| Compound | Symmetry | System | Theory | Remark | Result | lab value |
|---|---|---|---|---|---|---|
| CHKN2 | P212121 | - | r2SCAN and r2SCAN+rVV10 | - | total (electronic + ionic) dielectric constant 6.0 | - |
| NaC2O3N2H3 | P21/m, no. 11 | - | r²SCAN | without LO-TO splitting | maximum zone-center phonon frequency (no LO-TO splitting) 3258 cm^-1 | - |
| La2CuTiO6 | P21/c | - | HSE06 | - | electronic part of the relative permittivity (εel) 4.94; optical index n 2.22; refractive index anisotropy (Δn) 0.044; sub-gap reflectivity R 0.144; electronic part of the polarisability (αel) 16.7 Å³ per formula unit | - |
| ZnCa2SbN | P4/mmm, no. 123 | (100) face, top layer CaSb, then CaZnN | r²SCAN | - | work function 3.87 eV | - |
| SbAsN6 | R3, no. 146 | under uniaxial strain of +0.5% in the [11-20] direction | r²SCAN | - | computed direct band gap 1.198 eV | - |
| CrYTeO6 | P-31c, no. 163 | - | Boltzmann equation in r2SCAN+U | without scattering by spins | κL,max/κL,min at 300 K from the r²SCAN+U phonon BTE 1.48; lattice thermal conductivity along the least conductive direction at 300 K (r2SCAN+U) 9.50 W m-1 K-1; directionally averaged κL at 300 K (BTE, r2SCAN+U) 12.60 W m-1 K-1 | - |
| Al3YN4 | Cm, no. 8 | - | r²SCAN | - | shear modulus G 64 GPa; Young's modulus 171 GPa | - |
| K2CuAsS4 | Fddd | - | HSE06 | - | computed minimum direct energy gap 2.05 eV | - |
| Ag2Ca4N | I41/amd, no. 141 | - | r²SCAN | - | ρλ figure of merit along the worst transport axis 39.3 ×10⁻¹⁶ Ω m² | - |
| Co4Zn3 | I4/mmm | - | r²SCAN | - | μ_0M_s 0.93 T; degree of spin polarisation at the Fermi energy -42 % | - |
| CuZr2As | Amm2, no. 38 | - | r²SCAN | - | ε2^inter(3 eV) 14; ε2^inter(5 eV) 10 | - |
| GaMn2 | I4/mmm, no. 139 | - | PBEsol | the magnetic order is undecided | net magnetization 0.00 μ_B/atom | GaMn2 (D022, I4/mmm): saturation moment per atom 0.47 μB |
| RhFe7N2 | Fm-3m, no. 225 | - | r²SCAN | - | density of states at the Fermi energy 0.56 per eV per atom | - |
| YMnC2 | Amm2 | - | r²SCAN | - | shear modulus G 99.5 GPa; Young's modulus 242 GPa; Poisson ratio 0.22; mass per unit volume 5.45 g/cc; B 133 GPa; universal elastic anisotropy (AU) 0.37 | - |
| ferroelectric orthorhombic ZrO2 | - | point defect La_Zr | the study of a defect (r2SCAN, along one configuration coordinate) | - | full width at half height of the defect luminescence band at 300 K 0.73 eV; defect Huang-Rhys factor S 17.8 | - |
| VBaO3 | Pm-3m, no. 221 | - | r²SCAN | - | volume 12.2 Å^3/atom | - |
| TlRbAs2O6 | C2/c, no. 15 | - | r²SCAN | - | nearest-neighbour As–O distance 1.63 Å; nearest-neighbour Tl–O distance 2.86 Å; nearest-neighbour Rb–O distance 2.94 Å | - |
| sigma-AlNb2 | - | (001) face, top layer a half-occupied layer of Nb, then Nb6Al5 | r²SCAN | - | work function 3.99 eV | - |
| Rb2Au2SeS | Amm2 | - | r2SCAN+rVV10 | - | energy above the ground-state hull 2 meV/atom; cohesive energy per atom 3.34 eV per atom; mass per unit volume 6.22 g/cc; formation energy with SOC -0.818 eV per atom | - |
| Sn6Ge7C3 | Pm | - | PBEsol | - | computed E_gap 0.00 eV | - |
| Al3GaPt4Y2 | P-4m2, no. 115 | - | r²SCAN | - | Re εr at 633 nm wavelength -7.7; imaginary part of the dielectric function at 633 nm 15 | - |
| AlGa3Cu4Te8 | P-4, no. 81 | (110) face | r2SCAN+rVV10 | - | surface energy γ 0.51 J m-2 | - |
| Ti2ZrZn3N6 | Cc, no. 9 | - | r2SCANh | - | total (electronic + ionic) dielectric constant 17.4 | - |
| thiospinel Ir2CuS4 | - | - | G0W0 from r2SCAN | - | hot-electron lifetime at 2 eV (G0W0) 10.1 fs; electron IMFP at 2 eV (G0W0) 4.1 nm; electron IMFP at 5 eV (G0W0) 2.6 nm; inelastic lifetime τ of 2 eV holes in the G0W0 approximation 1.9 fs; hole IMFP at 2 eV (G0W0) 0.3 nm | - |